When amorphous germanium-antimony-selenium-sulfur (27 at.% Ge, 25 at.% Sb, 24 at.% Se and 24 at.% S) is calculated with r²SCAN+rVV10 (remark: a learned potential made the glass), the ε∞ is 11.1 and the ε_static is 21.0.
We ran r²SCAN+rVV10 on amorphous Si80Na15Zn5 oxide (remark: a learned potential made the glass) and found that its ε∞ is 2.23 and its ε_static is 5.19.
We ran r²SCAN+rVV10 on amorphous Si38.8Mg2.5O15.8N42.9 (remark: a learned potential made the glass) and found that its ε∞ is 3.56 and its ε_static is 7.69.
When amorphous Hf21.4La14.3O64.3 is calculated with r²SCAN+rVV10 (remark: a learned potential made the glass), the ε∞ is 4.27 and the ε_static is 21.8.